Task: estimate the RPBE result for the (110) surface of CoV2Ti2 (I4/mmm) (remark: on (110), next to Ti and V, at a higher saddle than the lowest, with the bond at 1.80 Å).
Answer: RPBE transition-state energy for N2 dissociation -1.71 eV

Task: estimate the r2SCAN+U result for CuTl2F4 (I4/mmm).
Answer: net spin moment 0.00 μB per atom